DFT results

At the r2SCAN+rVV10 level, a-Si₂₁.₇Y₁₃.₉O₆₄.₃ (remark: a learned potential made the glass; this method failed its lab check; its conductivities tend to be low) shows an Allen–Feldman thermal conductivity κAF at T = 100 K of 0.401 W/(m K), an Allen–Feldman thermal conductivity κAF at T = 150 K of 0.532 W/(m K), an Allen–Feldman thermal conductivity κAF at T = 200 K of 0.620 W/(m K), an Allen–Feldman thermal conductivity κAF at T = 250 K of 0.683 W/(m K), an Allen–Feldman thermal conductivity κAF at T = 400 K of 0.793 W/(m K) and an Allen–Feldman thermal conductivity κAF at T = 500 K of 0.833 W/(m K).
According to r2SCAN+rVV10, amorphous Si49Al34Ca17 oxide (remark: a learned potential made the glass; this method failed its lab check; its conductivities tend to be low) has an Allen–Feldman thermal conductivity κAF at T = 600 K of 1.13 W/(m K).
According to r2SCAN+rVV10, amorphous Sn56Si20Mg19Ga5 oxide (remark: a learned potential made the glass; this method failed its lab check; its conductivities tend to be low) has an Allen–Feldman thermal conductivity κAF at T = 100 K of 0.409 W/(m K), an Allen–Feldman thermal conductivity κAF at T = 150 K of 0.556 W/(m K), an Allen–Feldman thermal conductivity κAF at T = 200 K of 0.655 W/(m K), an Allen–Feldman thermal conductivity κAF at T = 250 K of 0.723 W/(m K), an Allen–Feldman thermal conductivity κAF at T = 400 K of 0.830 W/(m K) and an Allen–Feldman thermal conductivity κAF at T = 500 K of 0.862 W/(m K).
According to r2SCAN+rVV10, a-Hf₂₇.₂Al₁₁.₁O₄₃.₂N₁₈.₅ (remark: a learned potential made the glass; this method failed its lab check; its conductivities tend to be low) has an Allen–Feldman thermal conductivity κAF at T = 100 K of 0.371 W/(m K), an Allen–Feldman thermal conductivity κAF at T = 150 K of 0.525 W/(m K), an Allen–Feldman thermal conductivity κAF at T = 200 K of 0.649 W/(m K), an Allen–Feldman thermal conductivity κAF at T = 250 K of 0.743 W/(m K), an Allen–Feldman thermal conductivity κAF at T = 400 K of 0.904 W/(m K) and an Allen–Feldman thermal conductivity κAF at T = 500 K of 0.956 W/(m K).
According to r2SCAN+rVV10, a-Al₃₂.₇Mg₆.₁Si₂O₅₉.₂ (remark: a learned potential made the glass; this method failed its lab check; its conductivities tend to be low) has an Allen–Feldman thermal conductivity κAF at T = 600 K of 1.81 W/(m K).
According to r2SCAN+rVV10, a-GeTeSe (atomic ratio Ge:Te:Se = 28:23:49) (remark: a learned potential made the glass; this method failed its lab check; its conductivities tend to be low) has an Allen–Feldman thermal conductivity κAF at T = 600 K of 0.137 W/(m K).
According to r2SCAN+rVV10, a-Zr₂₂Hf₈.₂Ta₂.₆O₆₇.₁ (remark: a learned potential made the glass; this method failed its lab check; its conductivities tend to be low) has an Allen–Feldman thermal conductivity κAF at T = 600 K of 1.11 W/(m K).
At the r2SCAN+rVV10 level, a-GeAsTe (atomic ratio Ge:As:Te = 30:39:31) (remark: a learned potential made the glass; this method failed its lab check; its conductivities tend to be low) shows an Allen–Feldman thermal conductivity κAF at T = 600 K of 0.157 W/(m K).
According to r2SCAN+rVV10, amorphous Al50Hf39Sc11 oxynitride with 47% N (remark: a learned potential made the glass; this method failed its lab check; its conductivities tend to be low) has an Allen–Feldman thermal conductivity κAF at T = 600 K of 1.03 W/(m K).
According to r2SCAN+rVV10, a-Si₂₈.₃Ti₅O₆₆.₇ (remark: a learned potential made the glass; this method failed its lab check; its conductivities tend to be low) has an Allen–Feldman thermal conductivity κAF at T = 600 K of 1.06 W/(m K).
According to r2SCAN+rVV10, a-GeTeSe (atomic ratio Ge:Te:Se = 43:38:19) (remark: a learned potential made the glass; this method failed its lab check; its conductivities tend to be low) has an Allen–Feldman thermal conductivity κAF at T = 600 K of 0.162 W/(m K).
At the r2SCAN+rVV10 level, a-Hf₃₀.₇La₃.₈O₆₂.₂N₃.₃ (remark: a learned potential made the glass; this method failed its lab check; its conductivities tend to be low) shows an Allen–Feldman thermal conductivity κAF at T = 100 K of 0.411 W/(m K), an Allen–Feldman thermal conductivity κAF at T = 150 K of 0.561 W/(m K), an Allen–Feldman thermal conductivity κAF at T = 200 K of 0.676 W/(m K), an Allen–Feldman thermal conductivity κAF at T = 250 K of 0.760 W/(m K), an Allen–Feldman thermal conductivity κAF at T = 400 K of 0.894 W/(m K) and an Allen–Feldman thermal conductivity κAF at T = 500 K of 0.935 W/(m K).